compound	space group	functional	unit cell volume (20 atoms) [Å³]
Bi3SbS4Te2	Cm, monoclinic	PET-OMAD-S+D3(BJ) (machine-learned potential)	517.9